CaGeO$_3$ (Imma) / r²SCAN / unit cell volume 207.2 Å³ / number of formula units Z 4 / volume per atom 10.36 Å³
NbTi$_2$C$_2$N (I4mm) / PET-OMAD-S (machine-learned potential) / volume of the conventional unit cell (Z = 2) 121.4 Å³ / volume per atom 10.12 Å³
ZnFe$_2$TcO$_6$ (zinc iron technetium oxide) (R3) / r²SCAN / unit-cell volume (hexagonal axes, 30 atoms) 311.1 Å³ / volume per atom 10.37 Å³
Cu$_2$NiSnO$_4$ (copper nickel tin oxide) (C2/m) / r²SCAN / cell volume (Z = 2) 193.6 Å³
InNbO$_4$ (indium niobium oxide) (F-43m) / MACE-MPA-0 (machine-learned potential) / cell volume (24 atoms) 733.9 Å³ / volume per atom 30.58 Å³
MgHg4SeTe4 (Imm2) / GGA-PBEsol / volume of the conventional unit cell (20 atoms) 657.3 Å³ / volume per atom 32.87 Å³
Ta$_2$V$_2$CrRh intermetallic (Pm) / HSE06 / unit-cell volume (Z = 1) 86.99 Å³
SrCu2Se4 (I41/a) / GGA-PBEsol / cell volume (Z = 4) 669.1 Å³ / volume per atom 23.90 Å³
TlTaO$_3$ (thallium tantalum oxide) (P4mm) / r²SCAN / unit cell volume (5 atoms) 80.40 Å³ / volume per atom 16.08 Å³
Sc$_5$Al$_3$N$_8$ (scandium aluminum nitride) (P2/m) / MACE-MPA-0 (machine-learned potential) / volume of the unit cell 166.1 Å³ / number of atoms in the cell 16
KCoTe2 (R3m) / HSE06 / unit cell volume (hexagonal axes, Z = 3) 316.8 Å³
GeSe$_2$ (P4$_1$2$_1$2) / r2SCAN50+SOC / unit-cell volume 325.7 Å³ / number of formula units Z 4